DFT results

Compound & Space group & Case & experiment & Method & Result \\
\hline
monoclinic ZrCl$_4$ & No. 13 & - & standard entropy 186 J/(mol K) (monoclinic) & r2SCAN+rVV10 & vibrational entropy at 50 K 28.5 J/(mol K); vibrational entropy at 100 K 71.0 J/(mol K); vibrational entropy at 200 K 135.0 J/(mol K); vibrational entropy at 298 K 179.5 J/(mol K); vibrational entropy at 600 K 262.5 J/(mol K); vibrational entropy at 1000 K 325.5 J/(mol K) \\
Cr3Co & Pm-3n & +1.6% uniaxial strain along [001] & - & PBEsol+DMFT & γ 27.168 mJ/(mol K²) \\
BaNiRh2 & R-3m & - & - & r2SCAN meta-GGA & cohesive energy (E$_{coh}$) 4.48 eV per atom; electronic DOS g(E$_F$) 0.78 per eV per atom; unenhanced Sommerfeld coefficient γ 7.36 mJ/(mol K²); ρ 7.45 g/cc \\
tetragonal AgAlTe$_2$ & No. 122 & - & - & r2SCAN, harmonic, at constant volume & harmonic heat capacity C$_V$ at 298 K (r2SCAN) 94.4 J/(mol K) \\
tetragonal NbV$_2$Al$_4$ & No. 139 & - & - & r2SCAN meta-GGA & cohesive energy (E$_{coh}$) 4.68 eV per atom; electronic DOS g(E$_F$) 0.53 per eV per atom; unenhanced Sommerfeld coefficient γ 8.82 mJ/(mol K²); ρ 4.68 g/cc \\
wurtzite CdTe & No. 186 & - & CdTe (F-43m): standard entropy 100 J/(mol K) (single crystal, 298 K) & r2SCAN+rVV10 & vibrational entropy at 50 K 21.6 J/(mol K); vibrational entropy at 100 K 45.4 J/(mol K); vibrational entropy at 200 K 76.2 J/(mol K); vibrational entropy at 298 K 95.4 J/(mol K); vibrational entropy at 600 K 129.8 J/(mol K); vibrational entropy at 1000 K 155.2 J/(mol K) \\
Ga4SnS7 & Pc & - & - & r2SCAN meta-GGA & isochoric heat capacity C$_V$ at T = 50 K 77 J/(mol K); isochoric heat capacity C$_V$ at T = 100 K 154 J/(mol K); isochoric heat capacity C$_V$ at T = 200 K 238 J/(mol K); isochoric heat capacity C$_V$ at T = 298 K 268 J/(mol K); isochoric heat capacity C$_V$ at T = 600 K 290 J/(mol K); isochoric heat capacity C$_V$ at T = 1000 K 296 J/(mol K) \\
orthorhombic Ta$_2$RuPt & No. 65 & +1.6% strain along [001], no Poisson relaxation & - & PBEsol+DMFT & γ 5.140 mJ/(mol K²) \\